First-principles data

## RbLaO2 [P63/mmc]
r2SCAN+rVV10 results
magnetic moment: 0.00 μB/formula unit

## RhTaO4 [I41md]
r2SCAN+rVV10 results
magnetic moment: 0.00 μB/formula unit

## Mg15BeSn15SiP32 [P-4]
r2SCANh results
magnetic moment: 0.00 μB/formula unit

## LaU2Te6 [Immm]
PBE results
magnetic moment: 0.00 μB/formula unit

## Ba2Sr3Sn4 [P21/c]
r2SCAN results
magnetic moment: 0.84 μB/formula unit

## CaAg2CoF6 [P21/c]
r2SCAN+U results
magnetic moment: 3.0 μB/formula unit

## Ti3MnCo4 [Im-3m]
PBEsol results
magnetic moment: 6.08 μB/formula unit

## RbCeS2 [R-3m]
LDA (VWN) results
magnetic moment: 1.0 μB/formula unit

## PtThO [P4/nmm]
r2SCAN results
magnetic moment: 0.00 μB/formula unit

## CoSc6Te5 [C2/m]
r2SCAN+rVV10 results
magnetic moment: 0.00 μB/formula unit

## CeRh3B [Pm-3m]
PBE results
magnetic moment: 0.12 μB/formula unit

## CuAg3Zn2 [C2/m]
r2SCAN results
magnetic moment: 0.00 μB/formula unit

## Fr3Co2F7 [I4/mmm]
r2SCAN+U results
magnetic moment: 0.00 μB/formula unit

## Rb5FeO4 [Pmn21]
r2SCAN results
magnetic moment: 0.00 μB/formula unit

## LiAgV2O6 [C2/c]
r2SCAN results
magnetic moment: 0.00 μB/formula unit

## CaMg2 [Fd-3m]
PBEsol results
magnetic moment: 0.00 μB/formula unit

## ScIr3B [Pbam]
r2SCAN results
magnetic moment: 0.00 μB/formula unit

## CrPO2S2 [Cmmm]
LDA results
remark: another spin order may be lower
magnetic moment: 3.10 μB/formula unit

## double perovskite Ba2YbTaO6
r2SCAN results
magnetic moment: 1.0 μB/formula unit

## PdTcI6 [C2/m]
r2SCAN+rVV10 results
magnetic moment: 0.00 μB/formula unit

## Mn2Co5 [C2/m]
r2SCAN results
remark: another spin order may be lower
magnetic moment: 15.81 μB/formula unit

## GdAg3In2 [R3m]
r2SCAN results
magnetic moment: 7.79 μB/formula unit

## Li3PaTi2Te6 [C2/m]
r2SCAN+rVV10 results
magnetic moment: 0.00 μB/formula unit

## CsNaPd4Ge4 [Pmc21]
r2SCAN results
magnetic moment: 0.00 μB/formula unit

## NiZrGeAs [P4/nmm]
LDA results
magnetic moment: 0.00 μB/formula unit

## Ba6Pd2Si [P-62m]
PBEsol results
magnetic moment: 0.00 μB/formula unit

## SnSiI8 [P213]
r2SCAN+rVV10 results
magnetic moment: 0.00 μB/formula unit

## Ni2O(SO4) [I41/amd]
r2SCAN+U results
magnetic moment: 0.00 μB/formula unit

## BaPa2O6 [Pnma]
r2SCAN results
magnetic moment: 0.00 μB/formula unit

## HfNi2Si2 [I4/mmm]
r2SCAN results
magnetic moment: 0.00 μB/formula unit

## Sc4S3Cl2 [R-3m]
r2SCAN results
magnetic moment: 0.00 μB/formula unit

## CuPt2O6 [Pnnm]
r2SCAN results
magnetic moment: 3.00 μB/formula unit